Calculated properties

crystal & symmetry & functional & result \\
\hline
orthorhombic CuGa₃Sr₄ & Pmm2, #25 & DFT-r2SCAN & elastic constant (C44) 20.8 GPa; elastic constant (C55) 10.5 GPa; elastic constant (C66) 18.0 GPa \\
ScNb2C2 & C2/c & DFT-r2SCAN & elastic constant (C11) 319 GPa; elastic constant (C12) 107 GPa; elastic constant (C13) 139 GPa; elastic constant (C22) 331 GPa; elastic constant (C23) 90.1 GPa; elastic constant (C33) 366 GPa \\
Tm8CoIn3 & P63mc & DFT-r2SCAN & elastic constant (C11) 113 GPa; elastic constant (C12) 40.5 GPa; elastic constant (C13) 39.4 GPa; elastic constant (C33) 81.5 GPa; elastic constant (C44) 44.4 GPa \\
monoclinic S₂SeZn₃ & Cc, #9 & DFT-r2SCAN & elastic constant (C46) -12.5 GPa \\
tetragonal Ag₂CdGeTe₄ & I4̄, #82 & r²SCAN+rVV10 and r²SCAN & elastic constant (C16) -0.2 GPa \\
TiRuRhAl & F-43m & DFT-r2SCAN & elastic constant (C11) 424 GPa; elastic constant (C12) 129 GPa; elastic constant (C44) 127 GPa \\
orthorhombic Ni₂Sc₇Te₂ & Imm2, #44 & DFT-r2SCAN & elastic constant (C44) 38.6 GPa; elastic constant (C55) 41.1 GPa; elastic constant (C66) 52.1 GPa \\
tetragonal Fe₃MnSi₈ & P4/mmm, #123 & DFT-r2SCAN & elastic constant (C11) 294 GPa; elastic constant (C12) 125 GPa; elastic constant (C13) 111 GPa; elastic constant (C33) 472 GPa; elastic constant (C44) 139 GPa; elastic constant (C66) 126 GPa \\
rhombohedral AsO₃Tl & R3̄, #148 & r²SCAN+rVV10 & elastic constant (C15) -6.5 GPa \\
monoclinic O₈P₂SrTe & P2₁/c, #14 & DFT-r2SCAN & elastic constant (C44) 44.6 GPa; elastic constant (C55) 59.1 GPa; elastic constant (C66) 37.4 GPa; elastic constant (C15) 20.2 GPa; elastic constant (C25) 3.6 GPa; elastic constant (C35) 22.7 GPa \\
monoclinic C₁₀H₁₈MnN₂O₈ & P2₁/c, #14 & r²SCAN+rVV10 & elastic constant (C44) 8.4 GPa; elastic constant (C55) 11.2 GPa; elastic constant (C66) 9.0 GPa; elastic constant (C15) -3.5 GPa; elastic constant (C25) -1.5 GPa; elastic constant (C35) -10.5 GPa \\
triclinic Fe₂HfO₆Sn & P1, #1 & r²SCAN+U & elastic constant (C11) 312 GPa; elastic constant (C12) 155 GPa; elastic constant (C13) 141 GPa; elastic constant (C22) 289 GPa; elastic constant (C23) 129 GPa; elastic constant (C33) 247 GPa \\